Computed values

## Zr3RuZn2 [P-3m1]
r²SCAN results
cell volume V (6 atoms): 108.1 Å³
volume per atom: 18.02 Å³

## FrFeF6 [R-3m, rhombohedral]
r2SCAN+rVV10 results
cell volume V (hexagonal axes, 24 atoms): 412.4 Å³

## HfTiMnCo [P4mm, tetragonal]
PET-OMat-S (machine-learned potential) results
cell volume V: 57.45 Å³
number of formula units Z: 1

## SrIrPd2Ga4 [R-3m]
r²SCAN results
cell volume V (hexagonal axes, Z = 3): 443.5 Å³
volume per atom: 18.48 Å³

## MgAlCrO4 [Imma, orthorhombic]
r2SCAN+U results
cell volume V (Z = 4): 277.5 Å³

## bromine [I-43m, cubic]
r2SCAN+D3(BJ) results
cell volume V (16 atoms): 891.5 Å³
volume per atom: 55.72 Å³

## AlCrO3 [R-3, rhombohedral]
r²SCAN results
cell volume V (hexagonal axes): 272.4 Å³
number of formula units Z: 6

## tungsten carbide [P63/mmc, hexagonal]
BLYP results
cell volume V (Z = 2): 44.01 Å³